Computed values

Within r2SCAN meta-GGA, Ca2Ni3Ge2 (No. 51) is found to have a ħω_p (intraband, unscreened) of 2.92 eV, a minimum unscreened plasma energy over polarizations of 1.19 eV, a lowest-energy plasmon of 14.01 eV, a −ε1/ε2 at 633 nm of 0.28, a total solar absorptance of an opaque surface of 43 % and a light transmittance τv of a 10 nm layer of 33 %.